Compound	Symmetry	Functional	Lowest optical vibration at Γ [cm⁻¹]	Highest vibration at Γ, with the longitudinal shift [cm⁻¹]
lithium trifluoroberyllate	No. 69	r²SCAN+rVV10	78	1022